1. Ga3ScZr5 in P63/mcm, no. 193: DFT (r2SCAN) (remark: metallic, and in good metals electrons carry most of the heat) bulk over shear modulus 1.89, longitudinal sound speed 5.26 km/s, transverse sound speed 2.93 km/s, mean sound speed 3.26 km/s, Debye temperature 358 K, minimum lattice thermal conductivity 0.84 W/(m K)
2. CrMoO6Sn in P42nm, no. 102: r2SCAN+U and HSE06 elastic constant (C11) 293 GPa, elastic constant (C12) 197 GPa, elastic constant (C13) 163 GPa, elastic constant (C33) 454 GPa, elastic constant (C44) 118 GPa, elastic constant (C66) 217 GPa
3. TiCoP in Pnma: DFT (r2SCAN) shear modulus 142 GPa, Young's modulus 352 GPa, Poisson ratio 0.24, density 6.36 g/cm³, hydrostatic bulk modulus 226 GPa, universal anisotropy index 0.07
4. Sc5CoRu4 in P4/mmm: DFT (r2SCAN) resistivity times mean free path along worst axis 16.9 ×10⁻¹⁶ Ω m², spin polarisation of current 4 %
5. CdMgS4Zn2 in R3m, no. 160: PET-MAD-S 1.6 (machine-learned potential) shear modulus (Hill average) 23.23 GPa, Young's modulus (Hill average) 62.33 GPa, elastic constant C11 101.8 GPa, elastic constant C12 46.61 GPa, elastic constant C13 43.41 GPa, elastic constant C33 119.4 GPa
6. B-Si-C glass (36 at.% Si and 6 at.% C, balance B, mass density 2.074 g cm⁻³): r2SCAN+rVV10 (remark: a learned potential made the glass; this method failed its lab check; its conductivities tend to be low) Allen-Feldman thermal conductivity (100 K) 0.368 W/(m K), Allen-Feldman thermal conductivity (150 K) 0.530 W/(m K), Allen-Feldman thermal conductivity (200 K) 0.636 W/(m K), Allen-Feldman thermal conductivity (250 K) 0.706 W/(m K), Allen-Feldman thermal conductivity (400 K) 0.809 W/(m K), Allen-Feldman thermal conductivity (500 K) 0.840 W/(m K)
7. Cl16Hg3Tl10 in I4/m, no. 87: r2SCAN+rVV10 electron density of states mass 1.4 m_e, effective density of conduction states at 300 K 4e+19 per cm³, distance to the next conduction band 0.16 eV, hole mass 2.8 m_e, hole density of states mass 5.3 m_e, effective density of valence states at 300 K 3e+20 per cm³
8. CGd2O7Si in P-1, no. 2: r2SCAN shifted to the HSE06 gap refractive index at 589 nm (at 17° from c) 1.73, refractive index at 589 nm (at 38° from b) 1.80, refractive index at 589 nm (at 48° from a) 1.81
9. CoNi3 in R-3m, no. 166: DFT (r2SCAN) magnetic moment 1.0 μB/atom [measured: Co0.25Ni0.75 (alloy, Fm-3m): saturation moment per atom = 0.89 μB]
10. KRbS4Sb2 in C2, no. 5: r2SCAN+rVV10 elastic constant (C11) 33.2 GPa, elastic constant (C12) 17.9 GPa, elastic constant (C13) 15.5 GPa, elastic constant (C22) 18.6 GPa, elastic constant (C23) 7.1 GPa, elastic constant (C33) 65.3 GPa
11. Y10PN in P2/m: DFT (r2SCAN) density of states within about 0.4 eV of the Fermi level 1.183 states/eV per atom, shear modulus (Hill average) 23.85 GPa, Young's modulus (Hill average) 61.21 GPa, highest zone-centre vibration of the computed cell 388.7 cm⁻¹, energy of mixing from Y5N and Y5P in the R-3m structure 21.12 meV/atom, Poisson's ratio (Hill average) 0.283
12. SrZn2(AsO4)2 in P21/c, La on Sr's site: r2SCAN with HSE06 band edges unpaired electrons (charge +1) 0.00, unpaired electrons (charge 0) 1, unpaired electrons (charge -1) 0.00
13. Fe2WZn in Fm-3m, no. 225: DFT (r2SCAN) log moment slope with log volume 1.45, hydrostatic bulk modulus 180 GPa
14. Er3Fe2Ge3 in Cmcm, no. 63: DFT (r2SCAN) net moment without 4f moments 0.00 μB per formula unit
15. CoGeU in P63/mmc, no. 194: DFT (r2SCAN) site moments (U) 2.10 μB, site moments (Co) -1.47 μB, site moments (Ge) -0.10 μB
16. YAl in Pm-3m, (110) surface, 7.6 Å film: DFT (r2SCAN) mean distance to the nearest neighbour 3.120 Å, distance between the film's outermost nuclei 5.258 Å, shortest distance between two atoms 3.119 Å
17. amorphous Si29In17Te54: r2SCAN with HSE06's shift (remark: a learned potential made the glass) refractive index at 1550 nm 3.496
18. FeMn2N4Ru in P1, no. 1: DFT (r2SCAN) nearest neighbours (Fe–N) 1.89 Å, nearest neighbours (Mn–N) 1.91 Å, nearest neighbours (Ru–N) 1.91 Å
19. BrCGd2N3 in Cmmm, no. 65: r2SCAN shifted to the HSE06 gap refractive index at 589 nm (along a) 2.31, refractive index at 589 nm (along b) 2.41, refractive index at 589 nm (along c) 2.26
20. beta-Cl2O3SeZn2: hybrid DFT (HSE06) calculated least direct gap 5.67 eV, calculated band gap with spin-orbit coupling 5.66 eV
21. CuLaSn in P63/mmc, no. 194: DFT (r2SCAN) shear modulus 43.3 GPa, Young's modulus 108 GPa, Poisson ratio 0.25, density 7.06 g/cm³, hydrostatic bulk modulus 68.5 GPa, universal anisotropy index 0.27
22. CsS2SeTa in Cmc21, no. 36: r2SCAN+rVV10 magnetic moment 0.0 μB/atom
23. K4MnO4 in P-1, no. 2: hybrid DFT (HSE06) calculated band gap 2.6 eV
24. Ni2Pt3RuW2 in Fmmm, no. 69: optB86b-vdW (remark: doubtful: it includes the strain energy of another functional's geometry) formation energy -0.1 eV/atom